Compound  Symmetry  Theory  Result
FePdPtAu  P4mm  DFT-r2SCAN  logarithmic volume derivative of the magnetic moment 0.19; bulk modulus B 183 GPa
Sr2NiMoO6  P21/c  r2SCAN+U  density 5.80 g cm⁻³
SrLu2Se4  Pnma  r2SCAN+rVV10  average QTAIM charge of Sr 1.53 e; average QTAIM charge of Lu 1.93 e; average QTAIM charge of Se -1.34 e
CaAg2SiTe4  I222  r2SCAN+rVV10  band center ε_5p − E_F of occupied Te states -3.54 eV